Calculated properties

Compound & Space group & Case & Theory & Remark & Result \\
\hline
Rb2InBiI6 & Fm-3m & - & DFT (LDA) & - & formation energy per atom -1.2 eV atom⁻¹ \\
Sc$_3$GeSe$_2$ & Immm, No. 71 & - & the RPA on formation and cohesion (on r2SCAN's orbitals) & - & E$_{coh}$ (RPA) 4.94 eV atom⁻¹; RPA formation energy -1.54 eV atom⁻¹ \\
In$_3$S$_2$ & C2/m, No. 12 & - & hybrid DFT (HSE06) & - & calculated lowest direct bandgap 1.41 eV \\
C14H13BrN2PdS & P-1 & - & r2SCAN + SOC & - & valence-band spin-splitting energy 0.00 meV; valence-band linear Rashba/Dresselhaus spin-splitting coefficient 0.00 eV Å; spin-splitting energy ΔE (CB) 0.00 meV; spin-splitting coefficient α$_{CB}$ 0.00 eV Å \\
CeRuH$_5$ & Immm, No. 71 & ruthenium-99 Mössbauer spectra & DFT (r2SCAN) & - & chemical isomer shift of Ru relative to ruthenium metal -0.20 mm/s; e²qQ for Ru 1.79 mm/s; electric field gradient V$_{zz}$ at Ru 23.1 ×10²¹ V/m²; ruthenium electric field gradient (EFG) asymmetry parameter 0.16 \\
SrAg$_4$In$_2$Al & R-3m, No. 166 & - & DFT (r2SCAN) & - & shortest Ag–Al bond length 2.62 Å; shortest Ag–In bond length 2.71 Å; shortest Sr–Ag bond length 3.43 Å \\
C$_9$H$_{18}$CoN$_3$OS$_2$ & P-1, No. 2 & - & r2SCAN+rVV10 & - & energy above hull (E$_{hull}$) 215 meV/atom; cohesive energy E$_c$ 4.24 eV atom⁻¹; density 1.74 g/cc \\
Tl$_2$SrUF$_8$ & Pmmm, No. 47 & - & hybrid DFT (HSE06) & - & calculated lowest direct bandgap 3.53 eV \\
SrZrF6 & Fm-3m & - & DFT (r2SCAN) & - & electric field gradient V$_{zz}$ at Sr 0.00 ×10²¹ V/m²; electric field gradient V$_{zz}$ at Zr 0.00 ×10²¹ V/m²; electric field gradient V$_{zz}$ at F 3.51 ×10²¹ V/m²; fluorine electric field gradient (EFG) asymmetry parameter 0.00 \\
CaSi2S5 & C2/m & - & DFT (r2SCAN) & - & average volume per atom 27 A^3/atom \\
Sr$_2$NiPt$_3$Al$_4$ & P-4m2, No. 115 & - & DFT (r2SCAN) & - & 3d-projected electron count per Ni site in the occupied bands 9.0; nickel 3d band centre (filled states only, Fermi level at zero) -1.77 eV; 5d-projected electron count per Pt site in the occupied bands 9.2; platinum 5d band centre (filled states only, Fermi level at zero) -3.86 eV; 3p-projected electron count per Al site in the occupied bands 2.3; aluminum 3p band centre (filled states only, Fermi level at zero) -3.22 eV \\
MgAl$_2$Si$_6$O$_{16}$ & P1, No. 1 & hole carriers & HSE06 + SOC & The holes are so heavy that they may hop rather than move in bands, which the calculation assumes & (S²σ/τ)_max at room temperature 2.8 ×10¹⁰ W/(m K² s); (S²σ/τ)_max at T = 600 K 2.8 ×10¹⁰ W/(m K² s); (S²σ/τ)_max at T = 900 K 3.0 ×10¹⁰ W/(m K² s) \\
ilmenite-type TiSnO$_3$ & - & point defect V$_{O}$ & r2SCAN+rVV10 with HSE06 band edges & further charges may be stable & number of unpaired electrons per defect of charge +2 0.00; number of unpaired electrons per defect of charge +1 1; number of unpaired electrons per defect of charge 0 0.00 \\
C$_{16}$H$_{14}$CdN$_6$S$_4$ & P-1, No. 2 & - & r2SCAN+rVV10 & - & 1s-projected electron count per H site in the occupied bands 0.6; DOS-weighted average of E − E$_{VBM}$ over occupied H 1s states -6.34 eV; 3p-projected electron count per S site in the occupied bands 4.3; DOS-weighted average of E − E$_{VBM}$ over occupied S 3p states -1.82 eV \\
Mg$_5$Zn$_3$Se$_{16}$ & R-3, No. 148 & (01-12) surface & r2SCAN+rVV10 & - & surface energy σ 0.5 J m-2 \\
K2Na2GeO4 & C2/m & - & DFT-PBEsol & - & calculated E$_g$ (direct) 0.926 eV \\
Ti4GeSi3 & P21/m & - & DFT (r2SCAN) & - & 3p-projected electron count per Si site in the occupied bands 3.0; silicon 3p band centre (filled states only, Fermi level at zero) -3.95 eV \\
LiAc$_2$IrO$_6$ & P2$_1$/c, No. 14 & - & DFT (r2SCAN) & - & formation energy per atom -2.6 eV atom⁻¹ \\
TiZnGa$_2$ & C2/m, No. 12 & - & DFT (r2SCAN) & - & calculated bandgap 0.0 eV \\
Nb$_3$C$_2$ & P4/mbm, No. 127 & - & MACE-MPA-0 (machine-learned potential) & - & K$_0$ 287 GPa \\
Mn$_3$CrO$_6$ & P1, No. 1 & - & r2SCAN+U & - & B 187 GPa \\
Y6RhAl2 & P-62m & - & DFT (r2SCAN) & - & volume dependence of the magnetic moment, ∂ln m/∂ln V 0.22; B 57.5 GPa \\
NaHgOsO$_4$ & Cmcm, No. 63 & - & r2SCAN+rVV10 shifted to the HSE06 gap & - & index of refraction along a at a wavelength of 589 nm 2.20; refractive index n$_b$ at 589 nm 2.14; refractive index at 589 nm for light polarized along c 2.08 \\
Pb$_3$SnBr$_6$Cl$_2$ & C2/m, No. 12 & - & r2SCAN+rVV10 & - & formation energy per atom -1.0 eV atom⁻¹ \\